Computed values

At the DFT (r2SCAN) level, monoclinic CaZnTi2O6 in C2/c shows a bulk modulus of 88 GPa.

According to DFT (r2SCAN), monoclinic Y4RhGa in C2/c has a mean Bader charge (Y) of 1.20 e, a mean Bader charge (Rh) of -2.32 e and a mean Bader charge (Ga) of -2.48 e.

At the r²SCAN shifted to the HSE06 gap + spin-orbit coupling level, orthorhombic BaSr2PbS4 in Imma shows a refractive index at 589 nm (along a) of 2.56, a refractive index at 589 nm (along b) of 2.58 and a refractive index at 589 nm (along c) of 2.56.

At the r²SCAN+rVV10 level, F-43m GaP(110) on Pn-3m Cu2O(110) shows a work of separation of 1.06 J/m², a shortest distance across of 2.15 Å and an interface dipole of 0.27 eV.

According to DFT-PBEsol, orthorhombic Sc4AsTe3 in Cmmm has a volume of 23.4 Å³ per atom.

At the r²SCAN+rVV10 level, orthorhombic R-13 in Cmc2_1 shows a field gradient Vzz (C) of -1.15 ×10²¹ V/m², a field gradient's asymmetry (C) of 0.02, a field gradient Vzz (Cl) of 38.7 ×10²¹ V/m², a field gradient's asymmetry (Cl) of 0.01, a quadrupole coupling size (Cl) of 76.4 MHz and a highest NQR line (Cl) of 38.2 MHz.

At the DFT-PBEsol level, rhombohedral EuAg4Sb2 in R-3m shows a lowest optical phonon at the zone centre (negative if imaginary) of 55.12 cm⁻¹.

According to DFT (r2SCAN), rhombohedral KHf2(PO4)3 in R-3c has an elastic constant (C11) of 193 GPa, an elastic constant (C12) of 97.1 GPa, an elastic constant (C13) of 103 GPa, an elastic constant (C33) of 173 GPa, an elastic constant (C44) of 75.8 GPa and an elastic constant (C14) of -15.6 GPa.

According to dielectric-dependent PBE0, Hf0.5Si0.5O1.22N0.52 on a 4H-SiC substrate (remark: a learned potential made the glass) has a computed insulator gap of 5.49 eV.

According to r²SCAN+rVV10, orthorhombic PtSi(100) deposited on trigonal Mg3Nb6O11(10-10) has a shortest distance across of 1.72 Å and an interface dipole of 0.80 eV.

According to DFT (r2SCAN), the 193Ir Mössbauer spectrum of La2IrPdAu in P4/nmm has an isomer shift against Ir metal (Ir) of 3.38 mm/s.

According to DFT (LDA), monoclinic SnZnO2 in P2_1/m (under an applied pressure of 10 GPa) has a volume of 12.7 Å³ per atom.

According to DFT (r2SCAN), orthorhombic MgTiN2 in Pnma (calculated at 600 K) has a median speed (heat carriers along the best direction) of 4.8 km/s and a median lifetime (heat carriers along the best direction) of 4.3 ps.

At the r²SCAN with HSE06 band edges level, Mg vacancy in Na2Mg2NiH6 in Pnma (remark: further charges may be stable) shows a unpaired electrons (charge 0) of 0.00, a unpaired electrons (charge -1) of 1 and a unpaired electrons (charge -2) of 0.00.

At the r²SCAN+rVV10 level, trigonal dialuminum tritelluride in P3m1 shows a density of 4.87 g/cm³ and a cohesive energy of 3.49 eV/atom. Experimentally, Al2Te3 (defect wurtzite) has a density of 4.5 g/cm³. Experimentally, Al2Te3 (phase not stated) has a cohesive energy of 3.36 eV per atom (heats of formation).

At the r²SCAN+rVV10 level, monoclinic In3SnBi2 in C2/c shows a plasma frequency of 5.02 eV, a rms Fermi velocity of 7.83 ×10⁵ m/s, a resistivity times mean free path of 16.4 ×10⁻¹⁶ Ω m², a lowest plasma frequency of 4.42 eV, a highest plasma frequency of 5.33 eV and a resistivity times mean free path along best axis of 14.8 ×10⁻¹⁶ Ω m².